orthorhombic uranium palladium germanide UPdGe (Pnma) | DFT-r2SCAN | total spin moment: 0.00 μB/formula unit
trigonal cadmium aluminum boride CdAl2B3 (P-3m1) | DFT-r2SCAN | magnetic moment per formula unit: 0.00 μB
ZnAl2GeN4 (I-42m) | HSE06+D3 | magnetic moment: 0.00 μB per formula unit
rhombohedral sodium gadolinium selenide NaGdSe2 (R-3m) | DFT-r2SCAN (remark: other calculations of this phase find no net moment) | magnetic moment per formula unit: 7.0 μB
cubic cesium manganese fluoride CsMn2F6 (Fd-3m) | DFT-r2SCAN | net magnetic moment: 9.0 μB/formula unit
orthorhombic lithium niobium boride LiNbB4 (Pmmm) | DFT-PBE | magnetic moment: 0.00 μB per formula unit
c-boron nitride | HSE06+D3 | total spin moment: 0.00 μB/formula unit
rhombohedral NaUSb2S6 (R3) | r²SCAN+rVV10 | magnetic moment: 1.0 μB/formula unit
tetragonal Ti-Ta-Mo compound Ti2Ta3Mo4 (I4/mmm) | DFT-r2SCAN (remark: the magnetic order is undecided) | total magnetic moment: 0.79 μB per formula unit
Cd7ZnTe8 (F-43m) | r²SCAN+rVV10 | magnetic moment per formula unit: 0.00 μB
monoclinic calcium tungsten oxide Ca2W3O8 (Cm) | r²SCAN+U | magnetic moment: 0.00 μB per formula unit
tetragonal cerium cobalt phosphide CeCo5P3 (P4/mmm) | DFT-r2SCAN | magnetic moment: 6.1 μB per formula unit
monoclinic copper beryllium fluoride CuBeF5 (C2/c) | DFT-r2SCAN | magnetic moment: 0.00 μB per formula unit
γ′-Co3Al | optB88-vdW | net moment per formula unit: 3.80 μB
orthorhombic lanthanum actinium indium nitride La7Ac2In3N3 (Cmmm) | DFT-PBE | magnetic moment: 0.00 μB per formula unit
tetragonal samarium oxybromide (P4/nmm) | rev-vdW-DF2+SOC (remark: other calculations of this phase find no net moment) | total spin moment per formula unit: 4.96 μB
monoclinic thallium gadolinium copper oxide TlGd2CuO4 (P21/m) | r²SCAN+U+rVV10 | total magnetic moment: 0.00 μB/formula unit
tetragonal nickel tin sulfide Ni6SnS2 (I4mm) | DFT-r2SCAN (remark: the magnetic order is undecided) | magnetic moment per formula unit: 0.20 μB
monoclinic copper iron selenide CuFe2Se4 (C2/m) | PBEsol+SOC (remark: doubtful: the result may owe much to the strain of another method's geometry; another spin order may be lower) | magnetic moment per formula unit: 3.91 μB
trigonal thallium beryllium fluoride TlBeF4 (P-3) | DFT-r2SCAN | magnetic moment per formula unit: 0.00 μB
Mn2CoPo3 (P63/mmc) | DFT-r2SCAN | magnetic moment per formula unit: 11.01 μB
hematite (ferric oxide) | PBE+U | magnetic moment: 0.00 μB/formula unit
monoclinic Sc2MgTiB4N2 (P2/m) | DFT-r2SCAN | magnetic moment: 0.00 μB/formula unit
rhombohedral magnesium rhenium oxide MgReO3 (R-3) | DFT-r2SCAN | magnetic moment per formula unit: 0.00 μB
L21 MnNi2Si | DFT-r2SCAN | magnetic moment: 4.28 μB per formula unit
monoclinic Co-Cu compound CoCu (Cm) | DFT-PBE (remark: another spin order may be lower) | total magnetic moment: 1.54 μB/formula unit
Li3Mg2SbTe2 (P3m1) | DFT-r2SCAN | total magnetic moment: 0.00 μB per formula unit
orthorhombic aluminum tungsten molybdenum oxide AlW3Mo2O12 (Cmmm) | r²SCAN+U | net moment: 0.00 μB per formula unit
orthorhombic Ta-Ru-Rh compound Ta2Ru3Rh3 (Pmmm) | DFT-r2SCAN | total spin moment per formula unit: 0.25 μB
GaSn2Sb (I-42d) | r²SCAN+rVV10 | net magnetic moment: 0.00 μB per formula unit
NiCu (C2/m) | DFT-r2SCAN | magnetic moment: 0.00 μB per formula unit
monoclinic Cs-Pb-Sn compound Cs4Pb2Sn3 (P21) | DFT-r2SCAN | magnetic moment: 0.00 μB/formula unit